Calculated properties

We ran r²SCAN+rVV10 on P4/nmm BiOI(001) on a F-43m CdTe(100) substrate and found that its ideal work of separation (W_sep) is 0.194 J/m^2 and its shortest nearest-neighbor distance across the interface is 3.47 Å.

When electrons in Mg3Si9B36C (space group R3m) is calculated with HSE06 + spin-orbit coupling, the Seebeck coefficient (1e+18 cm⁻³ doping, 900 K) is -637 μV K⁻¹, the Seebeck coefficient (1e+19 cm⁻³ doping, 900 K) is -439 μV K⁻¹, the Seebeck coefficient (1e+20 cm⁻³ doping, 900 K) is -248 μV K⁻¹ and the Seebeck coefficient (1e+21 cm⁻³ doping, 900 K) is -95 μV K⁻¹.